{"compound": "Ca2Pt3InAl4", "space_group": "P-4m2", "method": "r2SCAN", "interband ε2 (3 eV)": 5.4, "interband ε2 (5 eV)": 5.9}
{"compound": "YTi4Co5", "space_group": "P4/mmm, no. 123", "method": "r2SCAN", "interband ε2 (0.5 eV)": 52, "interband ε2 (0.75 eV)": 23, "interband ε2 (1 eV)": 13, "interband ε2 (1.25 eV)": 14, "interband ε2 (1.5 eV)": 17, "interband ε2 (2 eV)": 21}